Calculated properties

Crystal & Symmetry & Theory & Cell volume [Å³] & Number of formula units Z \\
\hline
NiAs2O6 & P-31m & r2SCAN+rVV10 & 86.49 & 1 \\